Simulation summary

formula	space group	functional	net spin moment [μB per atom]
MnIn2SnCl6	R-3	r²SCAN+U+rVV10	0.0
Mg2HfTiN4	R-3m	PBEsol	0.0